When Y5Ge3 (P63/mcm) is calculated with r2SCAN, the unit cell volume is 402.7 Å³, the number of formula units Z is 2 and the volume per atom is 25.17 Å³.